Cs3Cu3As2 [R-3m] | GGA-PBEsol | V/N: 28.9 Å³ per atom
CaAlGe3 [R3m, #160] | r2SCAN meta-GGA | V/N: 23.3 Å³ per atom
Zr2CdN [Cmcm] | r2SCAN+D3(BJ)+SOC | V/N: 16.7 Å³ per atom
KHSe [Ama2, #40] | GGA-PBEsol | V/N: 34.0 Å³ per atom
Sr2SnO4 [Cmce], at 10 GPa | GGA-PBEsol | V/N: 13.7 Å³ per atom
Ta2NbRu3 [P4/mmm] | r2SCAN meta-GGA | V/N: 15.9 Å³ per atom
Ca2CuPtN [P4/mmm, #123] | GGA-PBEsol | V/N: 17.2 Å³ per atom
HfTiSi [P-62m] | GAM | V/N: 16.3 Å³ per atom